When O3-CrLiO$_2$ is calculated with HSE06, the net moment per formula unit is 0.00 μB.